DFT results

1. F₃OV [No. 14], mobile electrons: r2SCAN with spin–orbit coupling (remark: The electrons are so heavy that they may hop rather than move in bands, which the calculation assumes) Seebeck coefficient (1e+18 cm⁻³ doping, 300 K) -801 μV K⁻¹, Seebeck coefficient (1e+19 cm⁻³ doping, 300 K) -602 μV K⁻¹, Seebeck coefficient (1e+20 cm⁻³ doping, 300 K) -404 μV K⁻¹, Seebeck coefficient (1e+21 cm⁻³ doping, 300 K) -205 μV K⁻¹